At the DFT-HSE06 level, the C-vacancy pair (C$_{O}$–v$_{O}$) in β-Ga$_{2}$O$_{3}$ (remark: C_O–v_O(+6) may not be converged; the host may rearrange around C_O–v_O(+6)) shows a spin magnetic moment in the +6 charge state of 0 μB. At the DFT-HSE06 level, the As-Mg pair (As$_{C}$–Mg$_{C}$) in C (space group Fd$\bar{3}$m, #227) shows a spin magnetic moment in the +1 charge state of 0 μB, a spin magnetic moment in the 0 charge state of 1 μB and a spin magnetic moment in the -1 charge state of 0 μB. According to DFT-HSE06, the N-Zr pair (N$_{O}$–Zr$_{La}$) in A-La$_{2}$O$_{3}$ (remark: the host may rearrange around N_O–Zr_La(+6); N_O–Zr_La(+6) may not be converged) has a spin magnetic moment in the +6 charge state of 0 μB. At the DFT-HSE06 level, the La-Ta pair (La$_{Zr}$–Ta$_{Zr}$) in baddeleyite (ZrO$_{2}$) (remark: the host may rearrange around La_Zr–Ta_Zr(+2)) shows a spin magnetic moment in the +2 charge state of 2 μB.